According to r2SCAN, scheelite-type VYO4 has a volume of the unit cell of 283.9 Å³, a number of formula units Z of 4 and a volume per atom of 11.83 Å³.

At the HSE06 level, Ta4SnC2P (P-6m2) shows a volume of the unit cell of 115.9 Å³ and a number of formula units Z of 1.

At the r2SCAN level, Ni2CoTi (P4/mmm) shows a volume of the unit cell (4 atoms) of 45.52 Å³ and a volume per atom of 11.38 Å³.

According to r2SCAN, Pt4LiCs7Br8Cl16 (Cmm2) has a volume of the unit cell (72 atoms) of 2308 Å³.

According to PBEsol, cubic Heusler GaMnNi2 has a volume of the unit cell (16 atoms) of 186.4 Å³.

According to MACE-MPA-0 (machine-learned potential), chalcopyrite ZnGeN2 has a volume of the unit cell (Z = 4) of 188.7 Å³ and a volume per atom of 11.80 Å³.

At the r2SCAN level, Tl4PbPu3O12 (Im-3m) shows a volume of the unit cell of 658.0 Å³ and a number of formula units Z of 2.

At the r²SCAN+rVV10 level, C10H16N6NiO6 (P21/c) shows a volume of the unit cell of 731.6 Å³, a number of atoms in the cell of 78 and a volume per atom of 9.380 Å³.

According to r2SCAN, double perovskite ReSr2LiO6 (Fm-3m) has a volume of the unit cell (Z = 4) of 483.2 Å³.

According to PET-OMAD-S (machine-learned potential), PbSnRh6 (Cm) has a volume of the unit cell (48 atoms) of 727.1 Å³ and a volume per atom of 15.15 Å³.

At the r²SCAN-L level, Cr3Pd4 (I4/mmm) shows a volume of the unit cell (14 atoms) of 190.0 Å³.

At the r2SCAN level, BaAu2Sn2 (P4/nmm) shows a volume of the unit cell of 263.2 Å³, a number of formula units Z of 2 and a volume per atom of 26.32 Å³.

At the HISS level, TaRb2FrO4 (I-42m) shows a volume of the unit cell of 382.4 Å³, a number of formula units Z of 2 and a volume per atom of 23.90 Å³.

At the AM05 level, Li2GeSe2Te (Imm2) shows a volume of the unit cell of 310.0 Å³ and a number of atoms in the cell of 12.

According to r2SCAN, Ga4ScN5 (Cmc21) has a volume of the unit cell of 476.4 Å³, a number of formula units Z of 4 and a volume per atom of 11.91 Å³.

According to PET-OMat-S (machine-learned potential), Nb4KO5F (P4/mmm) has a volume of the unit cell (11 atoms) of 150.5 Å³.